Calculated properties

Within PBE, yellow TlI is found to have a magnetic moment of 0.00 μB per formula unit.
monoclinic SOF₂ (space group Cm) was studied in HSE06+D3, where its total spin moment equals 0.00 μB per formula unit.
Within r²SCAN+U+rVV10, triclinic BiTiSiO₅ (space group P1̄) is found to have a total magnetization per formula unit of 0.00 Bohr magnetons.
cubic Ag₄ZrS₄ (space group P4̄3m) was studied in HSEsol, where its magnetic moment per formula unit equals 0.00 μB.
tetragonal Ba₁₀LaEu (space group I4/mmm) was studied in PBEsol (remark: another spin order may be lower), where its net magnetic moment equals 7.15 μB per formula unit.
Within LDA, tetragonal TiCoIrAl (space group P4₂22) (remark: another spin order may be lower) is found to have a net moment per formula unit of 0.69 μB.
rhombohedral Ge₂MnTe₄ (space group R3̄m) was studied in mBEEF (remark: other calculations of this phase find no net moment), where its total magnetization equals 3.48 μB per formula unit.
monoclinic MgMn₃SeTe₃ (space group C2) was studied in PBEsol+SOC, where its total spin moment per formula unit equals 0.00 μB.
Within r2SCAN, K2CrTa5O15 (space group Cmmm) (remark: another spin order may be lower) is found to have a total magnetization per formula unit of 3.0 Bohr magnetons.
Within r2SCAN, tetragonal K₂CuO₂ (space group I4/mmm) (remark: another spin order may be lower) is found to have a net magnetic moment of 1.0 μB/formula unit.
Within PBEsol, trigonal MnNiS₂O₈ (space group P3̄m1) (remark: another spin order may be lower) is found to have a magnetic moment per formula unit of 7.00 μB.
Within r2SCAN, cubic Hf₆Be₂₃ (space group Fm3̄m) (remark: the magnetic order is undecided) is found to have a magnetic moment of 1.26 μB/formula unit.
orthorhombic TaFe₇C (space group Cmmm) was studied in r2SCAN, where its total magnetic moment per formula unit equals 16.85 μB.
LuRhSn (space group P-62m) was studied in PBE, where its magnetic moment per formula unit equals 0.00 μB.
Within r²SCAN+rVV10, triclinic MnRuO₃ (space group P1̄) is found to have a total spin moment per formula unit of 0.00 μB.
tetragonal Nb₃Se₂ (space group I4/mmm) was studied in optB86b-vdW, where its net moment equals 0.00 μB/formula unit.
Within r²SCAN+U, rhombohedral K₆Na₂MnW₆O₂₄·12H₂O (space group R3̄m) is found to have a net moment per formula unit of 3.0 μB.
Ca10V6O25 (space group P-6) was studied in r²SCAN+U, where its magnetic moment equals 0.00 μB/formula unit.
tetragonal Ba₆MgAl (space group I4/mmm) was studied in r2SCAN, where its magnetic moment equals 0.00 μB/formula unit.
orthorhombic HfAsTe (space group Immm) was studied in r²SCAN+rVV10, where its net moment per formula unit equals 0.00 μB.
Within mTASK, hexagonal NbCo₂ (space group P6₃/mmc) is found to have a total magnetization of 4.07 μB per formula unit.
CsTa6Nb12C9O6 (space group P-31m) was studied in r2SCAN, where its magnetic moment equals 0.00 μB/formula unit.
Within PBE, cubic LaUPt₄ (space group F4̄3m) is found to have a net moment of 2.78 μB/formula unit.
Ca2CuO3 (space group Immm) was studied in r2SCAN, where its magnetic moment equals 0.00 μB/formula unit.